Q: What does DFT-r2SCAN give for HfTi5N4 in C2/m?
A: The net magnetic moment is 0.00 μB per formula unit.